Computed values

LiNbO3-type O3SnZn, (11-20) biaxial strain, ε∥ = +3%, ε⊥ = 0 by GGA-PBEsol -> lowest zone-center optical phonon frequency (negative if imaginary) 84.84 cm^-1
AgBi3 (space group No. 63) by rev-vdW-DF2 -> magnetization M 0.00 μB/atom
DyRh3Si2 (space group No. 191), electrons as charge carriers by r²SCAN + spin-orbit coupling (remark: The undoped crystal's own electrons and holes change the coefficient by 10 μV/K or more up to 10²¹ per cm³ at 300 K, up to 10²¹ at 600 K and up to 10²¹ at 900 K, and the second set's often at heavier doping and lower temperature too. Those values hang on the overlap, and on giving electrons and holes the same relaxation time) -> (PF/τ)_max (300 K) 1.3 ×10¹⁰ W/(m K² s), (PF/τ)_max (600 K) 3.0 ×10¹⁰ W/(m K² s), (PF/τ)_max (900 K) 3.9 ×10¹⁰ W/(m K² s)
CoCuNiTi (space group No. 216), same cell size and shape as TiCoCuAl by DFT-LDA -> magnetization M 0.00 μB/atom